Computed values

Calculations on Mg2NbBO6 [Pnma] with DFT-r2SCAN yield an electron effective mass for density of states calculations of 6.2 m_0, an effective conduction band density of states (300 K) of 3.9e+20 per cm³, a spacing of the two lowest CBs of 0.00 eV, a hole effective mass of 4.2 m_0, a density of states effective mass of holes of 6.4 m_0 and an effective density of states at the valence band edge at 300 K of 4.1e+20 per cm³.

Calculations on monoclinic KFeSeS [C2, no. 5] with r²SCAN+rVV10 yield an electron effective mass for density of states calculations of 4.2 m_0, an effective conduction band density of states (300 K) of 2.1e+20 per cm³, a ΔE to next CB (same spin) of 0.02 eV, an E_CBM(opposite spin) − E_CBM of 0.01 eV, a hole effective mass of 1.2 m_0 and a density of states effective mass of holes of 2.0 m_0.

With DFT-r2SCAN, we obtain for orthorhombic MgTiN2 [Pnma, no. 62] an electron effective mass for density of states calculations of 1.2 m_0, an effective conduction band density of states (300 K) of 3.2e+19 per cm³, a spacing of the two lowest CBs of 0.27 eV, a hole effective mass of 0.41 m_0, a density of states effective mass of holes of 0.48 m_0 and an effective density of states at the valence band edge at 300 K of 8.5e+18 per cm³.

Calculations on rhombohedral YAuO2 [R-3m, no. 166] with DFT-r2SCAN yield an electron effective mass for density of states calculations of 1.1 m_0, an effective conduction band density of states (300 K) of 3e+19 per cm³, a spacing of the two lowest CBs of 1.76 eV, a hole effective mass of 1.0 m_0, a density of states effective mass of holes of 5.7 m_0 and an effective density of states at the valence band edge at 300 K of 3.4e+20 per cm³.

With r²SCAN+rVV10, we obtain for FrGdPo2 [R-3m] an electron effective mass for density of states calculations of 0.97 m_0, an effective conduction band density of states (300 K) of 2.4e+19 per cm³, a ΔE to next CB (same spin) of 0.14 eV, a hole effective mass of 0.55 m_0, a density of states effective mass of holes of 1.1 m_0 and an effective density of states at the valence band edge at 300 K of 2.8e+19 per cm³.

With DFT-r2SCAN, we obtain for rhombohedral ZrSb(PO4)3 [R3c, no. 161] an electron effective mass for density of states calculations of 0.51 m_0, an effective conduction band density of states (300 K) of 9.2e+18 per cm³, a spacing of the two lowest CBs of 2.08 eV, a hole effective mass of 7.1 m_0, a density of states effective mass of holes of 11 m_0 and an effective density of states at the valence band edge at 300 K of 8.8e+20 per cm³.

Calculations on triclinic C10H24Ga2I6P2 [P-1, no. 2] with r²SCAN+rVV10 yield an electron effective mass for density of states calculations of 2.7 m_0, an effective conduction band density of states (300 K) of 1.1e+20 per cm³, a spacing of the two lowest CBs of 0.01 eV, a hole effective mass of 4.0 m_0, a density of states effective mass of holes of 6.5 m_0 and an effective density of states at the valence band edge at 300 K of 4.2e+20 per cm³.

With r²SCAN+rVV10, we obtain for triclinic ZnF6 [P-1, no. 2] an electron effective mass for density of states calculations of 2.9 m_0, an effective conduction band density of states (300 K) of 1.3e+20 per cm³, a spacing of the two lowest CBs of 0.48 eV, a hole effective mass of 3.2 m_0, a density of states effective mass of holes of 15 m_0 and an effective density of states at the valence band edge at 300 K of 1.4e+21 per cm³.

Calculations on orthorhombic BaCaTi2O6 [Amm2, no. 38] with DFT-r2SCAN yield an electron effective mass for density of states calculations of 1.8 m_0, an effective conduction band density of states (300 K) of 6.3e+19 per cm³, a spacing of the two lowest CBs of 1.08 eV, a hole effective mass of 1.5 m_0, a density of states effective mass of holes of 3.3 m_0 and an effective density of states at the valence band edge at 300 K of 1.5e+20 per cm³.

Calculations on rhombohedral Rb3La3ZrSe8 [R-3m, no. 166] with r²SCAN+rVV10 yield an electron effective mass for density of states calculations of 0.86 m_0, an effective conduction band density of states (300 K) of 2e+19 per cm³, a spacing of the two lowest CBs of 0.24 eV, a hole effective mass of 1.1 m_0, a density of states effective mass of holes of 2.3 m_0 and an effective density of states at the valence band edge at 300 K of 8.6e+19 per cm³.

Calculations on triclinic Ag2CoAlF7 [P-1, no. 2] with r²SCAN+U yield an electron effective mass for density of states calculations of 0.55 m_0, an effective conduction band density of states (300 K) of 1e+19 per cm³, a ΔE to next CB (same spin) of 1.57 eV, an E_CBM(opposite spin) − E_CBM of 0.00 eV, a hole effective mass of 9.9 m_0 and a density of states effective mass of holes of 7.8 m_0.

With DFT-r2SCAN, we obtain for 6H-perovskite Ba3LuRu2O9 an electron effective mass for density of states calculations of 15 m_0, an effective conduction band density of states (300 K) of 1.5e+21 per cm³, a ΔE to next CB (same spin) of 0.00 eV, a hole effective mass of 4.9 m_0, a density of states effective mass of holes of 6.2 m_0 and an effective density of states at the valence band edge at 300 K of 3.8e+20 per cm³.